Simulation summary

## Nb3Si2 [#127], neutral Nb-site vacancy (V_{Nb}), 2a site (0, 0, 0), Nb-rich conditions
r²SCAN results
unrelaxed formation energy: 2.61 eV
change of net moment: 0.0 μB